| formula | symmetry | functional | result |
|---|---|---|---|
| BiFeF6 | #148 | r²SCAN+U | elastic constant C15 -10.5 GPa |
| Ba2GeN2 | #64 | r2SCAN | elastic constant C11 76.3 GPa; elastic constant C12 39.7 GPa; elastic constant C13 23.4 GPa; elastic constant C22 97.7 GPa; elastic constant C23 37.1 GPa; elastic constant C33 88.0 GPa |
| SnSbF5 | #9 | r2SCAN | elastic constant C44 14.1 GPa; elastic constant C55 14.3 GPa; elastic constant C66 5.4 GPa; elastic constant C15 16.0 GPa; elastic constant C25 -1.5 GPa; elastic constant C35 8.0 GPa |
| Y4TiO4Se4 | #12 | r2SCAN | elastic constant C44 42.9 GPa; elastic constant C55 42.8 GPa; elastic constant C66 35.2 GPa; elastic constant C15 5.3 GPa; elastic constant C25 -2.5 GPa; elastic constant C35 13.6 GPa |
| TaNb5Ru2 | I4/mmm | r2SCAN | elastic constant C11 390 GPa; elastic constant C12 132 GPa; elastic constant C13 137 GPa; elastic constant C33 385 GPa; elastic constant C44 65.9 GPa; elastic constant C66 60.8 GPa |
| BeAs2 | #15 | r2SCAN | elastic constant C46 0.0 GPa |
| Sr5Ca7 | Pmm2 | r2SCAN | elastic constant C44 12.9 GPa; elastic constant C55 11.8 GPa; elastic constant C66 3.2 GPa |
| Sn2WO5 | P21/c | r²SCAN+rVV10 | elastic constant C11 113 GPa; elastic constant C12 13.1 GPa; elastic constant C13 20.0 GPa; elastic constant C22 44.1 GPa; elastic constant C23 16.4 GPa; elastic constant C33 76.8 GPa |
| Li2Sr8B20O36(B2O5)(OH)2 | #2 | r2SCAN | elastic constant C45 -3.1 GPa; elastic constant C46 2.3 GPa; elastic constant C56 1.7 GPa |
| AgZn2AlSe4 | #121 | r2SCAN | elastic constant C11 83.6 GPa; elastic constant C12 51.7 GPa; elastic constant C13 53.0 GPa; elastic constant C33 80.9 GPa; elastic constant C44 32.5 GPa; elastic constant C66 33.2 GPa |
| Ba3LaAl8 | R3m | r2SCAN | elastic constant C11 99.2 GPa; elastic constant C12 24.6 GPa; elastic constant C13 25.6 GPa; elastic constant C33 99.5 GPa; elastic constant C44 37.2 GPa; elastic constant C14 0.5 GPa |
| Cs5Cd2Tl11 | #38 | r2SCAN | elastic constant C44 9.0 GPa; elastic constant C55 5.5 GPa; elastic constant C66 6.3 GPa |
| LaNiAsN | #129 | r2SCAN | elastic constant C11 215 GPa; elastic constant C12 80.2 GPa; elastic constant C13 97.8 GPa; elastic constant C33 275 GPa; elastic constant C44 81.7 GPa; elastic constant C66 52.3 GPa |
| LaMgB3O7 | Cmme | r2SCAN | elastic constant C44 114 GPa; elastic constant C55 97.2 GPa; elastic constant C66 126 GPa |
| BiAlSe2 | #166 | r²SCAN+rVV10 | elastic constant C11 113 GPa; elastic constant C12 41.5 GPa; elastic constant C13 19.8 GPa; elastic constant C33 225 GPa; elastic constant C44 5.5 GPa; elastic constant C14 3.7 GPa |
| KZn(BH4)3 | R3 | r2SCAN | elastic constant C15 -0.2 GPa |